Calculated properties

Q: What does r²SCAN+rVV10 give for AlInAs2 (001) [zincblende (100)] with a CdSnP2 (100) overlayer, coincidence cell 3?
A: The minimum atom–atom separation across the interface is 2.34 Å.